When monoclinic C4H14O8P2Zn [C2/c, #15] is calculated with HSE, the theoretical E_gap is 7.2 eV.
We ran GGA-PBEsol on cubic Ba2ScZrO6 [Fm-3m, #225] and found that its theoretical E_gap is 0.0 eV.